Simulation summary

r2SCAN meta-GGA gives MgNiIn4 (I4/mcm) an incompressibility of 63 GPa.